With r2SCAN+D3(BJ), we obtain for ScInO₃ (space group Pnma, orthorhombic) a volume of the conventional unit cell (20 atoms) of 236.6 Å³ and a volume per atom of 11.83 Å³.
With PET-OMAD-S (machine-learned potential), we obtain for Sb₂Ga₃P₄As (space group R3m, rhombohedral) a volume of the conventional unit cell (hexagonal axes, 30 atoms) of 724.4 Å³ and a volume per atom of 24.15 Å³.
With r2SCAN, we obtain for Sc₂Ti₂CBi₂ (space group I4/mmm, tetragonal) a volume of the conventional unit cell (14 atoms) of 274.6 Å³ and a volume per atom of 19.61 Å³.
Calculations on ordered Ti₂Ga₀.₅Al₀.₅N (space group P6̄m2, hexagonal) with OFR2 yield a volume of the conventional unit cell of 102.7 Å³, a number of atoms in the cell of 8 and a volume per atom of 12.84 Å³.
Calculations on Mn5Si3-type pentaniobium trisilicide with r2SCAN yield a volume of the conventional unit cell (Z = 2) of 259.7 Å³.
Calculations on Sc₂InY₂N₅ (space group R3̄m, rhombohedral) with PET-OMat-S (machine-learned potential) yield a volume of the conventional unit cell (hexagonal axes) of 392.5 Å³, a number of formula units Z of 3 and a volume per atom of 13.08 Å³.
Calculations on CdGaAlSe₃Te (space group P1, triclinic) with MS0 yield a volume of the conventional unit cell (7 atoms) of 196.9 Å³.
Calculations on Sc₄As₃Te (space group Cmmm, orthorhombic) with LDA yield a volume of the conventional unit cell (Z = 2) of 325.7 Å³.
Calculations on cubic rubidium hexaiodotellurate with r2SCAN+rVV10 yield a volume of the conventional unit cell (Z = 4) of 1550 Å³.
Calculations on HfNi₂Ga (space group Immm, orthorhombic) with SevenNet-l3i5 (machine-learned potential) yield a volume of the conventional unit cell of 112.1 Å³, a number of atoms in the cell of 8 and a volume per atom of 14.01 Å³.
With PBE, we obtain for rock-salt germanium selenide (space group Fm3̄m, cubic) a volume of the conventional unit cell (8 atoms) of 180.8 Å³.
Calculations on LaTi₂Rh₂ (space group I4/mmm, tetragonal) with r2SCAN yield a volume of the conventional unit cell of 199.3 Å³ and a number of atoms in the cell of 10.
Calculations on A-gadolinium oxide with PBEsol yield a volume of the conventional unit cell of 69.37 Å³ and a number of formula units Z of 1.
Calculations on ZrNi₄Ag (space group F4̄3m, cubic) with EAM (force field) yield a volume of the conventional unit cell of 318.6 Å³, a number of atoms in the cell of 24 and a volume per atom of 13.27 Å³.
Calculations on Li₄In₃GaSe₈ (space group R3m, rhombohedral) with MACE-MPA-0+D3(BJ) (machine-learned potential) yield a volume of the conventional unit cell (hexagonal axes) of 1196 Å³, a number of formula units Z of 3 and a volume per atom of 24.92 Å³.
With SevenNet-0 (machine-learned potential), we obtain for ordered Hg₀.₅Zn₀.₅Te₀.₂₅S₀.₇₅ (space group Cm, monoclinic) a volume of the conventional unit cell of 409.9 Å³ and a number of atoms in the cell of 16.
With r2SCAN, we obtain for Ti2GaGe3 (space group Amm2) a volume of the conventional unit cell of 190.4 Å³, a number of atoms in the cell of 12 and a volume per atom of 15.87 Å³.
With PBE+U, we obtain for K₂CrMnF₁₀ (space group Pmc2₁, orthorhombic) a volume of the conventional unit cell of 436.5 Å³ and a number of formula units Z of 2.
With r2SCAN, we obtain for LaAg₂Al₃ (space group P6/mmm, hexagonal) a volume of the conventional unit cell (6 atoms) of 119.1 Å³.
With r2SCAN, we obtain for YNi₄Zn (space group P6̄m2, hexagonal) a volume of the conventional unit cell (6 atoms) of 82.32 Å³.
With optB88-vdW, we obtain for TaWCo₆ (space group P6̄m2, hexagonal) a volume of the conventional unit cell (Z = 1) of 93.36 Å³.
Calculations on Au₃AgZn₄ (space group R3̄m, rhombohedral) with r2SCAN yield a volume of the conventional unit cell (hexagonal axes, 24 atoms) of 374.0 Å³ and a volume per atom of 15.58 Å³.
Calculations on hexagonal cadmium telluride with Stillinger-Weber (force field) yield a volume of the conventional unit cell of 135.9 Å³ and a number of atoms in the cell of 4.
Calculations on Ni₂CuIn₄ (space group R3̄m, rhombohedral) with HSE06 yield a volume of the conventional unit cell (hexagonal axes) of 397.5 Å³ and a number of formula units Z of 3.
With r2SCAN+U, we obtain for Fr₂CeCuCl₆ (space group Fm3̄m, cubic) a volume of the conventional unit cell (Z = 4) of 1210 Å³.
With PBEsol, we obtain for CsAgCdTe₂ (space group I4̄m2, tetragonal) a volume of the conventional unit cell (10 atoms) of 323.2 Å³.
With r2SCAN, we obtain for Eu₅Zr₃S₁₂ (space group P6̄2m, hexagonal) a volume of the conventional unit cell of 465.2 Å³ and a number of atoms in the cell of 20.
With PBEsol, we obtain for ordered TiGe₀.₅Si₁.₅ (space group C2, monoclinic) a volume of the conventional unit cell (12 atoms) of 170.6 Å³.
With PET-OMAD-S (machine-learned potential), we obtain for CsRb₃I₈ (space group Cm, monoclinic) a volume of the conventional unit cell of 1213 Å³ and a number of formula units Z of 2.
Calculations on CuZrN₂ (space group P3m1, trigonal) with PET-MAD-S 1.6 (machine-learned potential) yield a volume of the conventional unit cell (4 atoms) of 47.18 Å³ and a volume per atom of 11.79 Å³.
With r2SCAN, we obtain for Mn₂Ni₃Ge (space group I4/mmm, tetragonal) a volume of the conventional unit cell (24 atoms) of 292.1 Å³.
Calculations on ZnHfF6 (space group Fm-3m) with r2SCAN yield a volume of the conventional unit cell (32 atoms) of 517.4 Å³.